As3Ca3Pd2 [No. 63]
functional: DFT (r2SCAN)
energy above hull: 15 meV/atom
cohesive energy: 3.98 eV/atom
states at Fermi level: 0.29 per eV per atom
unenhanced Sommerfeld coefficient: 5.44 mJ/(mol K²)
density: 5.31 g/cm³